Simulation summary

Formula & Symmetry & Functional & Remark & Piezoelectric modulus e$_{34}$ [C/m2] & Piezoelectric modulus e$_{36}$ [C/m2] \\
\hline
TeSe$_{2}$ & C2 & r²SCAN+rVV10 and r²SCAN & signs depend on the cell's orientation & -0.22 & 0.19 \\